DFT results

amorphous Co60B28Ni12 by r2SCAN (remark: a learned potential made the glass) => vibrational entropy at 300 K 2.81 k_B per atom, zero-point energy 53.3 meV/atom
TaV5C3 (tantalum vanadium carbide) (C2/m, monoclinic) by r2SCAN => energy above hull 109 meV/atom, cohesive energy 6.50 eV/atom, states at Fermi level 0.65 per eV per atom, unenhanced Sommerfeld coefficient 13.68 mJ/(mol K²), density 7.52 g/cm³, formation energy with spin-orbit coupling -0.485 eV/atom